Crystal; Space group; System; Theory; Remark; Result; observed
palmierite-type Sr3(PO4)2; -; -; DFT (PBE); -; computed Eg^dir 5.62 eV; -
inverse spinel CuFe2O4; Imma, No. 74; -; r2SCAN+U; -; "bulk modulus divided by modulus of rigidity 2.74; vl 7.08 km/s; shear wave velocity 3.51 km/s; mean sound speed 3.94 km/s; Debye temperature θD 534 K; glass limit of κ_lat 1.6 W/m-K"; -
tetragonal La2NiPtN; P4/mmm, No. 123; -; DFT (r2SCAN); -; "principal component of the electric field gradient at the lanthanum site -25.5 ×10²¹ V/m²; EFG asymmetry parameter η at the La site 0.13; unsigned quadrupole coupling constant (QCC) of La 127 MHz; highest NQR transition frequency for La 27.1 MHz; principal component of the electric field gradient at the nickel site -5.02 ×10²¹ V/m²; EFG asymmetry parameter η at the Ni site 0.00"; -
triclinic Sr2ZrWO6; P-1, No. 2; -; r2SCAN+U; -; "Zr 4d orbital occupancy per atom 1.9; centre of gravity of the occupied Zr 4d states with respect to the top of the valence band -5.13 eV; W 5d orbital occupancy per atom 3.6; centre of gravity of the occupied W 5d states with respect to the top of the valence band -4.16 eV; O 2p orbital occupancy per atom 5.1; centre of gravity of the occupied O 2p states with respect to the top of the valence band -4.25 eV"; -
monoclinic Fe(NH3)3F3; P21/c, No. 14; -; r2SCAN+U+rVV10; -; "E_hull 0.0 meV per atom; crystallographic density Dx 2.05 g/cm³"; -
monoclinic (NH4)2SrFe(CN)6; P21/c, No. 14; n-type carriers; HSE06 + spin-orbit coupling; The electrons are so heavy that they may hop rather than move in bands, which the calculation assumes; "maximum S²σ/τ at 300 K 6.7 ×10¹⁰ W/(m K² s); maximum S²σ/τ at 600 K 7.8 ×10¹⁰ W/(m K² s); maximum S²σ/τ at 900 K 8.7 ×10¹⁰ W/(m K² s)"; -
orthorhombic Sc2HfRh; Cmcm, No. 63; -; DFT (r2SCAN); -; "⟨q_Bader⟩(Sc) 1.33 e; ⟨q_Bader⟩(Hf) -0.10 e; ⟨q_Bader⟩(Rh) -2.56 e"; -
trigonal BaV2CoO8 (10-10); P-3, No. 147; 8.9 Å film; DFT (r2SCAN); -; total magnetic moment per atom 0.42 μB/atom; -
fluorite-type CoSi2; Fm-3m, No. 225; +1% biaxial strain in the (111) plane; hybrid DFT (HSE06); -; computed bandgap energy 0.00 eV; -
monoclinic RbLu(SO4)2; P2/c, No. 13; -; DFT (r2SCAN); -; "S–O nearest-neighbor distance 1.45 Å; Lu–O nearest-neighbor distance 2.22 Å; Rb–O nearest-neighbor distance 2.97 Å"; -
monoclinic LiPrO2; P21/c, No. 14; Li-site Fe; hybrid DFT (HSE06); 4f levels left out; "ε(2+/+) − Ev 1.87 eV; Ec − ε(2+/+) 3.09 eV; ε(+/0) − Ev 3.50 eV; Ec − ε(+/0) 1.46 eV; ε(0/-) − Ev 4.47 eV; Ec − ε(0/-) 0.49 eV"; -
C5H5NICl; P-1; -; r2SCAN+rVV10; -; "H–N nearest-neighbor distance 1.04 Å; C–H nearest-neighbor distance 1.08 Å; nearest-neighbour C–C distance 1.38 Å; C–Cl nearest-neighbor distance 1.72 Å; H–I nearest-neighbor distance 2.46 Å"; -
P-6m2 WC(10-11) on Pnnm Zr2Se(010); -; -; r2SCAN+rVV10; -; "W_sep 3.35 J/m2; smallest cross-interface atomic separation 2.33 Å; ΔΦ (WC relative to Zr2Se) 0.462 eV"; -
Tb3Cu3Sb4; I-43d; Tb on Cu's site, in the growth that favours it most; r2SCAN with HSE06 band edges; further charges may be stable; "formation energy E_f of the defect with charge +2 for a Fermi level at the top of the valence band 5.09 eV; formation energy E_f of the defect with charge +1 for a Fermi level at the top of the valence band 5.59 eV"; -
tetragonal BaPd4Si4; I4/m, No. 87; -; DFT (r2SCAN); -; "interband imaginary permittivity ε″ at 0.5 eV 24; interband imaginary permittivity ε″ at 0.75 eV 18; interband imaginary permittivity ε″ at 1 eV 11; interband imaginary permittivity ε″ at 1.25 eV 11; interband imaginary permittivity ε″ at 1.5 eV 12; interband imaginary permittivity ε″ at 2 eV 19"; -
In2SiTe6; C2/c; -; r2SCAN+rVV10; -; "bulk modulus divided by modulus of rigidity 1.56; vl 2.46 km/s; shear wave velocity 1.44 km/s; mean sound speed 1.60 km/s; Debye temperature θD 142 K; glass limit of κ_lat 0.27 W/m-K"; -
tetragonal Ba4Bi2O; I4mm, No. 107; Bi vacancy, site 2a at 0 0 0.53; hybrid DFT (HSE06); -; "ε(2+/+) − Ev 0.63 eV; Ec − ε(2+/+) 0.44 eV; ε(+/0) − Ev 1.07 eV; Ec − ε(+/0) 0.00 eV"; -
MoCr; Fd-3m; (001) surface, 12.0 Å film; DFT (PBEsol); doubtful; "avg. NN distance rNN 2.541 Å; z_max − z_min of the slab's atomic positions 10.35 Å; shortest interatomic distance 2.501 Å"; -
TixZr1−xS2 (x = 0.359); P-3m1, No. 164; random solid solution; r2SCAN+rVV10; -; mean atomic volume 21.6 Å3/atom; -
diamond (C); -; -; HSE06+BSE; -; refractive index at 589 nm including excitonic effects 2.518; refractive index 2.42 (diamond, average index)
monoclinic ZnInGa2; P21/m, No. 11; -; DFT (r2SCAN); -; worst-axis ρ0λ 10.2 ×10⁻¹⁶ Ω m²; -
tetragonal ZrAg4; I4/m, No. 87; -; DFT (r2SCAN); -; Fermi-level density of states 0.37 per eV per atom; -
KRuO3; Pm-3m; -; PBEsol+DMFT; -; "max. long-lived d moment (PM state) 0.688 μB; max. instantaneous d moment 1.785 μB; mass enhancement factor 1.553"; -
B1 TaC; -; As in dilute solid solution; DFT (r2SCAN); it replaces C; "solution energy at the solubility limit 3.67 eV; solute misfit volume 13.3 Å³ per solute atom"; -